Calculated properties

Q: What does DFT (r2SCAN) give for CaO?
A: The D_calc is 3.38 g/cm3, the signed distance to the hull of all other phases (positive above) is -965 meV per atom and the cohesive energy is 5.68 eV/atom.
When it is measured, the density is 3.4 g/cm³ (cubic, 293 K) and the cohesive energy is 5.5 eV per atom (cubic, atomization enthalpy at 298 K, thermochemical cycle).

Task: estimate the HSEsol result for tetragonal Ag4MgSnTe4 (space group P4mm).
Answer: D_calc 7.42 g/cm3

Task: estimate the DFT (r2SCAN) result for Tl3Ta3O6(BO3)2 (space group P-62m).
Answer: D_calc 8.48 g/cm3, signed distance to the hull of all other phases (positive above) 5 meV per atom and cohesive energy 6.34 eV/atom

Q: What does DFT (r2SCAN) give for TaOsGe (space group F-43m)?
A: The D_calc is 13.63 g/cm3, the cohesive energy is 6.81 eV/atom and the DOS at the Fermi level is 1.25 per eV per atom.